{"compound": "ZnV2N4", "space_group": "Fd-3m, #227", "method": "r2SCAN meta-GGA", "lowest optical phonon frequency at Γ (imaginary shown as negative) [cm⁻¹]": -401.8}
{"compound": "melt-quenched amorphous Ta0.56Ni0.26Nb0.18", "method": "r2SCAN meta-GGA", "remark": "a learned potential made the glass", "ρ [g/cm³]": 13.49, "mean coordination": 12.5, "average bond distance [Å]": 2.867, "energy of formation [eV per atom]": 0.0305}
{"compound": "Ge5Si", "space_group": "P3m1", "method": "PBEsol on HSE06 bands + SOC", "direction-averaged μe at 300 K [cm2/V·s]": 1212, "basal-plane component of the electron mobility tensor at 300 K [cm2/V·s]": 1229, "c-axis electron mobility μn (300 K) [cm2/V·s]": 1179, "μe along the stress axis at 300 K [cm2/V·s]": 1179, "average μe perpendicular to the stress direction at T = 300 K [cm2/V·s]": 1229}
{"compound": "PbTi2O6", "space_group": "C2/m, #12", "system": "O-site N (N_O), 4i site at (0.35, 0, 0.89), in equilibrium with the host's decomposition products", "method": "r²SCAN with HSE06 band edges", "defect formation energy ΔHD,q (q = +2, EF = EV) [eV]": 1.16, "defect formation energy ΔHD,q (q = -1, EF = EV) [eV]": 7.39}
{"compound": "RbCrIO6", "space_group": "C2, #5", "method": "r2SCAN meta-GGA", "bulk modulus K [GPa]": 58}
{"compound": "Zr2Ru3Al", "space_group": "P4/mmm, #123", "method": "r2SCAN meta-GGA", "reflectivity at 450 nm [%]": 50, "reflectivity at 550 nm [%]": 50, "reflectivity at 633 nm [%]": 48, "reflectivity at 650 nm [%]": 48}
{"compound": "Sc3CoAu2", "space_group": "P4/mmm, #123", "system": "Sc-site Zr (Zr_Sc) (13-fold site), substitution level 1/12", "method": "DFT (PBEsol)", "remark": "doubtful", "total spin moment per cell [μB]": 1.87}
{"compound": "ScAgAu2Ga2", "space_group": "P-3m1, #164", "method": "r2SCAN meta-GGA", "remark": "metallic, and in good metals electrons carry most of the heat", "bulk/shear modulus ratio": 3.30, "longitudinal sound velocity [km s⁻¹]": 3.70, "shear wave velocity [km s⁻¹]": 1.72, "mean sound speed [km s⁻¹]": 1.93, "Debye temp. [K]": 221, "lower limit of lattice thermal conductivity [W m⁻¹ K⁻¹]": 0.58}
{"compound": "LiPrSn", "space_group": "P6_3mc, #186", "method": "r2SCAN meta-GGA", "L*": 73, "CIE 1976 a* coordinate": 3, "CIELAB b* (+ yellow, − blue)": 8, "CIELAB chroma C*": 8}
{"compound": "monoclinic hafnium oxide", "space_group": "P2_1/c, #14", "system": "S–Sr defect pair (S_O–Sr_Hf)", "method": "HSE06 hybrid DFT", "remark": "S_O–Sr_Hf(+4) may not be converged", "metastable (4+/3+) CTL above the VBM [eV]": 2.18, "metastable (4+/3+) CTL below the CBM [eV]": 3.50}
{"compound": "NiRh2Sn4", "space_group": "R-3m, #166", "method": "r2SCAN meta-GGA", "absorptive part ε2 of the interband dielectric function averaged from 800 to 2500 nm": 34}
{"compound": "Dion–Jacobson CsBiNb2O7(100) surface", "system": "top layer a half layer of Cs, then O, from the bulk band edges", "method": "r2SCAN meta-GGA", "valence band maximum below the vacuum level [eV]": 4.18}
{"compound": "Li3TaO4", "space_group": "C2/m", "method": "r2SCAN meta-GGA", "elastic constant C46 [GPa]": 39.4}
{"compound": "Sc12FeAl3", "space_group": "Cmmm, #65", "method": "r2SCAN meta-GGA", "average Bader volume per Sc atom [Å³]": 15.8, "average Bader volume per Fe atom [Å³]": 34.9, "average Bader volume per Al atom [Å³]": 36.7}
{"compound": "SrRuIrGe2", "space_group": "I-4m2, #119", "method": "r2SCAN meta-GGA", "enthalpy of formation [eV per atom]": -0.66}
{"compound": "Zr6NiPb2", "space_group": "P-62m", "method": "r2SCAN meta-GGA", "ρλ along the worst axis [×10⁻¹⁶ Ω m²]": 38.8}